Simulation summary

formula & symmetry & theory & result \\
\hline
SrMg$_5$Zn$_{12}$N$_{12}$ & #162 & r²SCANh & mass density 5.69 g/cc; decomposition energy (negative if stable) 65 meV/atom \\
Ta$_4$CoSi & #97 & DFT-HSE06 & calculated band gap E$_g$ 0.00 eV \\
hexagonal MoSe$_2$(0001) on top of B3 BeTe(110) & - & r²SCAN+rVV10 & work of separation 0.220 J/m^2; shortest film–substrate distance 3.66 Å; interfacial dipole 0.120 eV \\
CuAg$_4$S$_2$ & #166 & DFT-r2SCAN & bare Drude plasma energy 3.46 eV; minimum principal-axis bare plasma energy ħω_p,min 3.25 eV; lowest volume plasmon energy E$_p$ 0.98 eV; width of the transparency window above the plasmon 0.00 eV; solar absorptance at zero transmittance 66 %; visible light transmittance of a 10 nm film 48 % \\
Na$_4$SrSi$_2$Te$_6$ & #5 & r²SCAN with spin–orbit coupling & spin splitting ΔE$_{VB}$ 21 meV; valence-band spin-splitting coefficient α 0.17 eV Å; conduction-band spin splitting 3 meV \\
Sc4Ti3O12 & P-1 & DFT-r2SCAN & mass density 4.20 g/cc; crystal binding energy relative to isolated atoms 6.98 eV per atom \\
LuRh3B & Pm-3m & DFT-r2SCAN & N(E$_F$) 0.62 per eV per atom \\
CsBaMoF$_6$ & #74 & r²SCAN+U shifted to the HSE06 gap & refractive index for 589 nm light polarised parallel to the a-axis 1.54; refractive index n$_b$ at 589 nm 1.56; refractive index n$_c$ at 589 nm 1.55 \\